[HSE06] C12H18N2Zn [#2]: computed band gap = 3.39 eV
[r2SCAN+U] AlTi2O4 [#82]: computed band gap = 0.75 eV
[PBEsol] CoRhAl [F-43m], on the lattice of CoCuAl: computed band gap = 0.00 eV
[HSE06] CaSb2O6 [#60]: computed band gap = 2.58 eV [experimental value: CaSb2O6 (layered structure, P-31m): band gap = 3.6 eV]
[HISS] C4H5BrN2O [#2], at 3 GPa: computed band gap = 5.12 eV
[GW (G₀W₀@r2SCAN)] brannerite-type CdV2O6 [#12]: computed band gap = 3.86 eV
[HSE06] Y2ScAs3 [#164]: computed band gap = 0.00 eV
[HSE06] K3NpBr6 [#14]: computed band gap = 3.80 eV
[optB86b-vdW] Nb3WSn2 [#38]: computed band gap = 0.00 eV
[HSE06] Cs3Er2Br9 [#167] (remark: 4f levels left out): computed band gap = 5.26 eV
[HSE12] Mg3Zn3S4Se2 [#99], on the lattice of Mg3Cd3S4Se2: computed band gap = 1.48 eV
[HSE06] NbMoCu2Al4 [#115]: computed band gap = 0.00 eV